Computed values

r2SCAN predicts that NbCu3SeS3 in R3m has a main Raman peak position of 416 cm-1, a percent area of the most intense Raman band of 27, a differential Raman cross section per unit volume of the strongest line of 1200 ×10⁻⁹ per cm per sr, a Raman efficiency summed over all modes of 4400 ×10⁻⁹ per cm per sr and a directionally averaged high-frequency permittivity of 6.35.
r2SCAN+rVV10 and r2SCAN gives ordered CdSe0.75S0.25 in Pmn2_1 a main Raman peak position of 167 cm-1, a percent area of the most intense Raman band of 15, a differential Raman cross section per unit volume of the strongest line of 32 ×10⁻⁹ per cm per sr, a Raman efficiency summed over all modes of 210 ×10⁻⁹ per cm per sr and a directionally averaged high-frequency permittivity of 6.12.
r2SCAN gives gamma-BaAlF5 in P21 a main Raman peak position of 504 cm-1, a percent area of the most intense Raman band of 15, a differential Raman cross section per unit volume of the strongest line of 4.1 ×10⁻⁹ per cm per sr, a Raman efficiency summed over all modes of 27 ×10⁻⁹ per cm per sr and a directionally averaged high-frequency permittivity of 2.21.
r2SCAN gives ordered Hf0.875Zr0.125O2 in I-4m2 a main Raman peak position of 312 cm-1, a percent area of the most intense Raman band of 54, a differential Raman cross section per unit volume of the strongest line of 240 ×10⁻⁹ per cm per sr, a Raman efficiency summed over all modes of 440 ×10⁻⁹ per cm per sr and a directionally averaged high-frequency permittivity of 4.77.